Calculated properties

Compound  Space group  Method  Cell volume V [Å³]  Number of formula units Z  Volume per atom [Å³]
Pb2HfTiO6  Cm  PBEsol+U  281.8  2  14.09